First-principles data

## CaScPuO6 in P-31c
r2SCAN+U results
distance between the nearest plutonium and oxygen atoms: 2.00 Å
distance between the nearest scandium and oxygen atoms: 2.11 Å
distance between the nearest calcium and oxygen atoms: 2.40 Å

## hexagonal AlZrPt2 in P6_3/mmc
r²SCAN results
distance between the nearest platinum and aluminum atoms: 2.58 Å
distance between the nearest platinum and zirconium atoms: 2.84 Å

## tetragonal Al2CuLiS4 in I-4
r²SCAN results
distance between the nearest aluminum and sulfur atoms: 2.26 Å
distance between the nearest copper and sulfur atoms: 2.33 Å
distance between the nearest lithium and sulfur atoms: 2.39 Å

## triclinic MnCo5MgO12 in P1
r2SCAN+U+rVV10 results
distance between the nearest cobalt and oxygen atoms: 1.83 Å
distance between the nearest manganese and oxygen atoms: 1.87 Å
distance between the nearest magnesium and oxygen atoms: 2.10 Å